Calculated properties

As4 Be1 Hg1 Pb2 (space group I-42m, No. 121), at the lattice parameters of BeHgSn2As4 by GGA-PBEsol -> lowest q = 0 optical phonon frequency ν_opt (minus sign if imaginary) 28.57 cm^-1